Computed values

monoclinic In3AlN4 (space group Cm) / AFQMC on cohesion (with the RPA's size correction) / AFQMC cohesive energy: 4.28 eV per atom / ratio of the correlation contribution to the total cohesive energy: 51 %
cubic Li6O(AsO4)Br (space group F-43m) / AFQMC on cohesion (with the RPA's size correction) / AFQMC cohesive energy: 4.23 eV per atom / ratio of the correlation contribution to the total cohesive energy: 37 %